Simulation summary

r²SCAN+rVV10 gives monoclinic Ta₆Sr₅O₂₀ (space group Cm) a conventional cell volume of 855.6 Å³, a number of atoms in the cell of 62 and a volume per atom of 13.80 Å³. PET-OMAD-S (machine-learned potential) gives rhombohedral YKS₂ (space group R3̄m) a unit cell volume (hexagonal axes) of 300.0 Å³, a number of formula units Z of 3 and a volume per atom of 25.00 Å³. HSE06 predicts that monoclinic BeP₂ (space group C2/c) has a unit cell volume (Z = 16) of 751.3 Å³. r2SCAN gives monoclinic TiLaSbO₆ (space group C2) a cell volume (36 atoms) of 481.7 Å³. r²SCAN+U gives trigonal TiCeSbO₆ (space group P312) a unit cell volume (Z = 1) of 121.0 Å³. SevenNet-l3i5+D3(BJ) (machine-learned potential) gives triclinic C₄H₆Cl₁₀Ge₄ (space group P1̄) a cell volume (24 atoms) of 464.6 Å³ and a volume per atom of 19.36 Å³. r2SCAN predicts that orthorhombic Sc₂YN₃ (space group Immm) has a unit cell volume of 150.1 Å³, a number of formula units Z of 2 and a volume per atom of 12.51 Å³. r2SCAN predicts that cubic Mo₄AgNa₃O₁₂ (space group Im3̄) has a volume of the conventional unit cell of 456.8 Å³ and a number of formula units Z of 2. optB88-vdW predicts that cubic SnZr₃ (space group Pm3̄m) has a unit cell volume (4 atoms) of 88.77 Å³. PBEsol predicts that trigonal Zn₂Pd₄Mg₃ (space group P3̄m1) has a unit cell volume of 135.0 Å³ and a number of atoms in the cell of 9. LDA gives monoclinic SnSiGe₂ (space group Cm) a conventional cell volume of 575.9 Å³ and a number of formula units Z of 6. HISS gives rhombohedral GaHf₂N (space group R3̄m) a volume of the unit cell (hexagonal axes) of 183.7 Å³ and a number of atoms in the cell of 12.